First-principles data

According to r2SCAN+rVV10 with HSE06 band edges, a tetragonal TaMoN(001)/cubic CdSe(100) Schottky contact (remark: this method failed a lab check: a barrier's change between two metals on one substrate) has an electron barrier of -0.640 eV and a hole barrier of 2.03 eV. According to r2SCAN+U, NiRhRuO6 (P-31c) has a field gradient Vzz (Ni) of -0.61 ×10²¹ V/m², a field gradient's asymmetry (Ni) of 0.00, a quadrupole coupling size (Ni) of 2.39 MHz, a highest NQR line (Ni) of 1.19 MHz, a field gradient Vzz (Rh) of 1.81 ×10²¹ V/m² and a field gradient's asymmetry (Rh) of 0.00. At the PET-OMat-S (machine-learned potential) level, Co2NiIn2 (R3m) shows a lowest optical phonon at the zone centre (negative if imaginary) of 111.4 cm⁻¹. At the DFT-r2SCAN level, Hf5GaSn3 (P6_3/mcm) shows an interband ε2 (0.5 eV) of 41, an interband ε2 (0.75 eV) of 34, an interband ε2 (1 eV) of 23, an interband ε2 (1.25 eV) of 20, an interband ε2 (1.5 eV) of 16 and an interband ε2 (2 eV) of 18. According to r2SCAN+rVV10, BiGaTeCl4 (I-4) has a nearest neighbours (Ga–Cl) of 2.15 Å and a nearest neighbours (Bi–Te) of 2.97 Å. According to DD-RSH-CAM with spin-orbit coupling, 1:2 ordered perovskite barium calcium niobate has a computed excess of the least direct gap over the band gap by DD-RSH-CAM of 0.15 eV. At the r2SCAN+U level, SnVO4 (Cmmm) shows a shear modulus of 117 GPa, a Young's modulus of 301 GPa, a Poisson ratio of 0.29, a density of 5.91 g/cm³, a hydrostatic bulk modulus of 232 GPa and a universal anisotropy index of 1.3. According to DFT-r2SCAN, MgPt4Ga2Al (R-3m) has an electrons per atom (filled shells, Pt 5d) of 9.1, a band centre from the Fermi level (filled shells, Pt 5d) of -3.95 eV, an electrons per atom (filled shells, Ga 4s) of 1.2, a band centre from the Fermi level (filled shells, Ga 4s) of -7.86 eV, an electrons per atom (filled shells, Ga 4p) of 2.5 and a band centre from the Fermi level (filled shells, Ga 4p) of -4.44 eV.